First-principles data

- Sc8 Se3 Te1 [Amm2]: DFT (PBEsol) unit cell volume 470.1 Å³, number of formula units Z 2